Q: What does r²SCAN+rVV10 give for Bi2CoHo6 (No. 189)?
A: The volume is 26.7 Å³ per atom.